First-principles data

With DFT-r2SCAN, we obtain for ordered Hf0.75Zr0.25Rh (R-3m) an E_hull of 72 meV/atom, a cohesive energy Ec of 6.68 eV per atom, a density of states at the Fermi energy of 0.79 per eV per atom, a bare linear specific-heat coefficient γb of 3.74 mJ/(mol K²), a density ρ of 12.36 g cm⁻³ and a SOC-corrected formation energy of -0.871 eV per atom.
Calculations on AgZnGaSe3 (Cm) with r2SCAN+rVV10 yield a constant-volume heat capacity at 50 K of 57.0 J/(mol K), a constant-volume heat capacity at 100 K of 103.2 J/(mol K), a constant-volume heat capacity at 200 K of 134.4 J/(mol K), a constant-volume heat capacity at 298 K of 142.2 J/(mol K), a constant-volume heat capacity at 600 K of 147.6 J/(mol K) and a constant-volume heat capacity at 1000 K of 148.8 J/(mol K).
Calculations on CoSi2 (I4/mcm) (at 4.5 GPa) with PBEsol+DMFT yield an electronic specific-heat coefficient γ of 2.760 mJ/(mol K²). Experiment gives CoSi2 (Fm-3m) at ambient pressure a Sommerfeld coefficient of 3.69 mJ/(mol K²) (low-temperature specific heat).
Calculations on YPt5Sb (P4/mmm) with DFT-r2SCAN yield an E_hull of 0.0 meV/atom, a cohesive energy Ec of 5.79 eV per atom, a density of states at the Fermi energy of 0.15 per eV per atom, a bare linear specific-heat coefficient γb of 2.52 mJ/(mol K²), a density ρ of 15.53 g cm⁻³ and a SOC-corrected formation energy of -0.725 eV per atom.
Calculations on Zr3SbSe8 (R-3m) with r2SCAN+rVV10 yield an E_hull of 51 meV/atom, a cohesive energy Ec of 4.73 eV per atom, a density of states at the Fermi energy of 0.19 per eV per atom, a bare linear specific-heat coefficient γb of 5.3 mJ/(mol K²), a density ρ of 5.33 g cm⁻³ and a SOC-corrected formation energy of -1.196 eV per atom.
Calculations on CoU2S5 (C2/c) with DFT-r2SCAN yield an E_hull of 31 meV/atom, a cohesive energy Ec of 5.27 eV per atom, a density of states at the Fermi energy of 0.17 per eV per atom, a bare linear specific-heat coefficient γb of 3.28 mJ/(mol K²), a density ρ of 7.31 g cm⁻³ and a SOC-corrected formation energy of -1.464 eV per atom.
Calculations on Si7C (P-43m) with DFT-r2SCAN yield an equilibrium volume at 300 K of 17.41 Å^3/atom, a density ρ at T = 300 K of 2.49 g cm⁻³, a static bulk modulus of 113 GPa, a bulk modulus (0 K) of 111 GPa, a bulk modulus (300 K) of 110 GPa and an isobaric heat capacity at 300 K of 152.0 J/(mol K).
Calculations on Co2Pt (Immm) with DFT-r2SCAN yield an E_hull of 71 meV/atom, a cohesive energy Ec of 5.10 eV per atom, a density of states at the Fermi energy of 0.98 per eV per atom, a bare linear specific-heat coefficient γb of 6.93 mJ/(mol K²), a density ρ of 13.84 g cm⁻³ and a SOC-corrected formation energy of -0.048 eV per atom.
Calculations on Ca3Al2Sn3 (Pnma) with DFT-r2SCAN yield an E_hull of 0.0 meV/atom, a cohesive energy Ec of 3.47 eV per atom, a density of states at the Fermi energy of 0.06 per eV per atom, a bare linear specific-heat coefficient γb of 1.04 mJ/(mol K²), a density ρ of 4.09 g cm⁻³ and a SOC-corrected formation energy of -0.567 eV per atom.
Calculations on RhPt3 (Fmmm) with PBEsol+DMFT yield an electronic specific-heat coefficient γ of 21.304 mJ/(mol K²).
With a learned potential, harmonic, at constant volume, without any electrons' part, on a structure that the potential relaxed and DFT didn't, we obtain for ZrRu3B (Pm-3m) a constant-volume heat capacity CV at 298 K (MLIP, harmonic approximation) of 104.5 J/(mol K).
Calculations on Y4Ag2ZnAl (R-3m) with DFT-r2SCAN yield an E_hull of 18 meV/atom, a cohesive energy Ec of 3.77 eV per atom, a density of states at the Fermi energy of 0.62 per eV per atom, a bare linear specific-heat coefficient γb of 11.68 mJ/(mol K²) and a density ρ of 5.82 g cm⁻³.